Computed values

RuIr₂Si₂ (space group P-3m1) was studied in hybrid DFT (HSE06), where its unit-cell volume (5 atoms) equals 69.07 Å³ and its volume per atom equals 13.81 Å³.
Cu₁₀InSn (space group C2/m) was studied in HSE12s, where its unit-cell volume (Z = 2) equals 329.5 Å³.
In3TeI7 (space group P3m1) was studied in r2SCAN+rVV10, where its unit-cell volume equals 412.3 Å³, its number of atoms in the cell equals 11 and its volume per atom equals 37.48 Å³.
Ag₅Al (space group Pmmn) was studied in DFT (r2SCAN), where its unit-cell volume equals 202.4 Å³ and its number of atoms in the cell equals 12.
Within DFT (r2SCAN), Ca₂C₃ (space group C2/m) is found to have a unit-cell volume of 145.7 Å³ and a number of formula units Z of 2.
Within DFT-PBEsol, Pb4SeS2Te (space group Pmmm) is found to have a unit-cell volume of 227.2 Å³ and a number of formula units Z of 1.
LaNiGa3 (space group I4mm) was studied in DFT-PBEsol, where its unit-cell volume (10 atoms) equals 182.8 Å³.
SrPdP (space group P63/mmc) was studied in TPSS, where its unit-cell volume equals 132.9 Å³ and its number of formula units Z equals 2.
Within r2SCAN+rVV10, Rb₂PdP₂ (space group Cmcm) is found to have a unit-cell volume of 562.2 Å³ and a number of atoms in the cell of 20.
Within DFT (r2SCAN), LiCd2InS4 (space group Cm) is found to have a unit-cell volume (16 atoms) of 387.4 Å³.
GeSi₅ (space group P3m1) was studied in PET-OMAD-S (machine-learned potential), where its unit-cell volume (Z = 1) equals 122.5 Å³.
Ca₃SiS (space group P3m1) was studied in DFT-PBEsol, where its unit-cell volume equals 136.4 Å³ and its number of atoms in the cell equals 5.
Within DFT (r2SCAN), Mn4Ir5Au3Al2 (space group P4mm) is found to have a unit-cell volume of 206.4 Å³ and a number of formula units Z of 1.
Within optB88-vdW, SiGe (space group Pmm2) is found to have a unit-cell volume (8 atoms) of 176.7 Å³.
Zr₃Pd₃Zn₂ (space group P6₃/mcm) was studied in DFT (r2SCAN), where its unit-cell volume equals 283.0 Å³, its number of formula units Z equals 2 and its volume per atom equals 17.69 Å³.
Within BEEF-vdW, Sc₄P₃S (space group Cmmm) is found to have a unit-cell volume (Z = 2) of 297.3 Å³.